Q: What does PET-OMAD-S (machine-learned potential) give for alpha-Nb2C (space group Pnma)?
A: The volume of the conventional unit cell is 165.3 Å³ and the number of atoms in the cell is 12.

Q: What does DFT-PBE give for tetragonal SrHfO3 (space group I4/mcm)?
A: The volume of the conventional unit cell (20 atoms) is 279.1 Å³.

Task: estimate the MACE-MPA-0 (machine-learned potential) result for SnPbGe2 (space group R3m).
Answer: volume of the conventional unit cell (hexagonal axes) 363.9 Å³, number of atoms in the cell 12 and volume per atom 30.32 Å³

Task: estimate the TPSS result for wurtzite InP (space group P63mc).
Answer: volume of the conventional unit cell (Z = 2) 105.1 Å³

Task: estimate the r2SCAN+rVV10 result for KFe2As2 (space group I4/mmm).
Answer: volume of the conventional unit cell 211.1 Å³ and number of atoms in the cell 10

Q: What does r2SCAN+rVV10 give for SmZnPO (space group R-3m)?
A: The volume of the conventional unit cell (hexagonal axes) is 410.2 Å³ and the number of atoms in the cell is 24.

Q: What does MACE-MPA-0 (machine-learned potential) give for Li2CaSiO4 (space group P3121)?
A: The volume of the conventional unit cell is 267.5 Å³, the number of atoms in the cell is 24 and the volume per atom is 11.15 Å³.

Task: estimate the DFT-PBE result for NbMg (space group Pm-3m).
Answer: volume of the conventional unit cell 37.71 Å³ and number of formula units Z 1